Formula & Space group & System & Method & Remark & Result & expt. \\
\hline
SnP$_4$O$_{11}$ & P-1 & - & r2SCAN meta-GGA & - & volume 14.2 A^3/atom & - \\
wurtzite beryllium selenide & - & - & PBEsol, with the gap widened to HSE06's & - & ε$_∞$ (scissor-corrected to the HSE06 gap) 5.5; static dielectric constant with the band gap corrected to the HSE06 value 7.2 & - \\
wurtzite gallium(III) nitride & - & defect pair of a C dopant on a N site and a Sn dopant on a Ga site (C$_\text{N}$–Sn$_\text{Ga}$) & HSE06 hybrid DFT & - & total magnetization for charge state q = +1 1 μ_B; total magnetization for charge state q = 0 0 μ_B & - \\
melilite-type Be$_2$Ho$_2$SiO$_7$ & - & holes & r²SCAN+SOC & The holes are so heavy that they may hop rather than move in bands, which the calculation assumes & Seebeck coefficient at 600 K and a carrier concentration of 1e+18 cm⁻³ 850 uV/K; Seebeck coefficient at 600 K and a carrier concentration of 1e+19 cm⁻³ 652 uV/K; Seebeck coefficient at 600 K and a carrier concentration of 1e+20 cm⁻³ 454 uV/K; Seebeck coefficient at 600 K and a carrier concentration of 1e+21 cm⁻³ 257 uV/K & - \\
tetragonal lithium metaborate & - & - & r2SCAN meta-GGA & - & formation enthalpy -2.56 eV atom⁻¹ & LiBO2 (P21/c): formation enthalpy -1032.2 kJ/mol (298.15 K) \\
Al$_3$GaInP$_5$ & P1 & Cd dopant on an Al site (Cd$_\text{Al}$) (site 2 of 3), 1 in 12 & HSE06 hybrid DFT & doubtful: it includes the strain energy of another functional's geometry & substitution energy E$_{sub}$ 2.47 eV & - \\
WTa$_3$Te$_2$S$_6$ & Imm2 & - & r²SCAN+rVV10 & - & Drude plasma frequency 2.18 eV; RMS Fermi velocity 2.69 ×10⁵ m/s; ρλ 29.7 ×10⁻¹⁶ Ω m²; lowest free-carrier plasma energy 0.41 eV; maximum plasma energy ħω_p 2.80 eV; product of bulk resistivity and mean free path (ρ$_{0λ}$) along the optimal axis 17.5 ×10⁻¹⁶ Ω m² & - \\
SnInRh$_3$Se$_2$ & R-3m & - & r²SCAN+SOC & The undoped crystal's own electrons and holes change the coefficient by 10 μV/K or more up to 10²⁰ per cm³ at 300 K, up to 10²¹ at 600 K and up to 10²¹ at 900 K, and the second set's often at heavier doping and lower temperature too. Those values, of which some even have their sign reversed, hang on the overlap, and on giving electrons and holes the same relaxation time. r2SCAN can close a real gap. HSE06 gives these bands no gap & intrinsic electron or hole concentration at 300 K 5.6e+20 cm⁻³; intrinsic electron or hole concentration at 600 K 6.5e+20 cm⁻³; intrinsic electron or hole concentration at 900 K 8.2e+20 cm⁻³ & - \\
Sc$_3$MnO$_7$ & P2$_1$ & - & r²SCAN+U & - & C44 97.5 GPa; C55 87.5 GPa; C66 98.7 GPa; C15 -28.6 GPa; C25 0.2 GPa; C35 -16.6 GPa & - \\
MoSi2-type Au2Al & I4/mmm & (112) surface & DFT (PBEsol) & - & surface energy γ 1.14 J m⁻² & - \\
ScMg$_6$LiO$_8$ & Fm-3m & - & r2SCAN meta-GGA & - & r2SCAN-calculated ε$_{inf}$ 3.21 & - \\
PtPd3 & Pm-3m & on the lattice of PtNi3 & r2SCAN meta-GGA & - & min. optical phonon freq. at Γ (imag. as negative) 217.3 cm-1 & - \\
Ca3InN3 & Cmcm & - & TM & doubtful: it includes the strain energy of another functional's geometry & formation enthalpy -0.64 eV atom⁻¹ & - \\
perovskite gadolinium indate & - & - & r2SCAN meta-GGA & - & convex hull distance ΔE$_{hull}$ 26 meV/atom; E$_{coh}$ 5.75 eV atom⁻¹; ρ 8.05 g/cm^3 & - \\
AlZn$_2$Fe$_6$ & C2/m & - & r2SCAN meta-GGA & - & magnitude of the Al quadrupole coupling constant 5.41 MHz; highest-frequency Al NQR line 1.62 MHz & - \\
Al$_2$InY$_8$ & Immm & - & r2SCAN meta-GGA & - & Drude plasma frequency 1.32 eV; RMS Fermi velocity 1.57 ×10⁵ m/s; ρλ 50.3 ×10⁻¹⁶ Ω m²; lowest free-carrier plasma energy 0.78 eV; maximum plasma energy ħω_p 1.68 eV; product of bulk resistivity and mean free path (ρ$_{0λ}$) along the optimal axis 36.4 ×10⁻¹⁶ Ω m² & - \\